| formula | symmetry | functional | result |
|---|---|---|---|
| SrPbCuO2F2 | Cmcm | PBEsol | conventional cell volume (Z = 4) 406.4 Å³ |
| CdGeAsP | I2_12_12_1 | HSE06 | conventional cell volume 381.4 Å³; number of formula units Z 4 |
| InGa2As2Sb | Cm | HSE06 | conventional cell volume (24 atoms) 644.1 Å³ |
| Hg3Bi2S2Cl8 | C2/m | r2SCAN+D3(BJ) | conventional cell volume 799.9 Å³; number of formula units Z 2 |
| C3H12GaN | R3m | SevenNet-0+D3(BJ) (machine-learned potential) | conventional cell volume (hexagonal axes, 51 atoms) 467.2 Å³ |
| intermetallic ScRhPtAu | Pmmm | PET-MAD-S 1.6 (machine-learned potential) | conventional cell volume (Z = 1) 63.82 Å³ |
| SrMgO2 (strontium magnesium oxide) | R-3m | PBEsol | conventional cell volume (hexagonal axes, 12 atoms) 155.1 Å³ |
| BaSrAg2Sb2 | P-3m1 | r2SCAN+rVV10 | conventional cell volume 177.0 Å³; number of atoms in the cell 6 |
| Ca2MgGa3 | R-3m | r2SCAN | conventional cell volume (hexagonal axes) 390.3 Å³; number of atoms in the cell 18 |
| Mg6TeS5 | C2/m | HSE06 | conventional cell volume (24 atoms) 455.0 Å³ |
| CdHg2ZnS4 (cadmium mercury zinc sulfide) | P3m1 | r2SCAN | conventional cell volume 193.6 Å³; number of formula units Z 1; volume per atom 24.20 Å³ |
| Pb4Nb2O9 | P-3m1 | SevenNet-0 (machine-learned potential) | conventional cell volume 248.5 Å³; number of formula units Z 1 |
| intermetallic Zr5ZnSn3 | P6_3/mcm | r2SCAN | conventional cell volume 383.8 Å³; number of atoms in the cell 18 |
| V2O5H2 | C2/m | r2SCAN+rVV10 | conventional cell volume (Z = 2) 168.8 Å³ |
| Ca4BiTe2I | I4/mmm | PBEsol | conventional cell volume (16 atoms) 514.0 Å³ |
| GeSnO4 | Cmmm | PBEsol | conventional cell volume 129.5 Å³; number of formula units Z 2 |
| intermetallic Ba5Mg | Cmmm | r2SCAN+SOC | conventional cell volume (Z = 2) 667.8 Å³; volume per atom 55.65 Å³ |
| GaAlInScN4 | P2/m | PET-OMat-S (machine-learned potential) | conventional cell volume (8 atoms) 85.63 Å³; volume per atom 10.70 Å³ |
| La2ZnSnO6 (lanthanum zinc tin oxide) | R-3 | PBE | conventional cell volume (hexagonal axes, 30 atoms) 404.3 Å³ |
| Na2HfF6 (sodium hafnium fluoride) | C2/c | r2SCAN | conventional cell volume (36 atoms) 461.2 Å³ |
| NiAs-type RhTe | - | PBE | conventional cell volume (Z = 2) 82.43 Å³; volume per atom 20.61 Å³ |
| hexagonal GaPtMn | - | RPBE | conventional cell volume (6 atoms) 93.60 Å³ |
| Li2Mo4O13 (lithium molybdenum oxide) | C2 | PBE | conventional cell volume 1249 Å³; number of atoms in the cell 38 |
| cubic ZrN | - | r2SCAN | conventional cell volume 96.47 Å³; number of formula units Z 4 |